First-principles data

formula & symmetry & theory & unit cell volume [Å³] & number of atoms in the cell \\
\hline
Ag6 Ga1 Hg1 & No. 123 & vdW-DF3-opt2 & 140.8 & 8 \\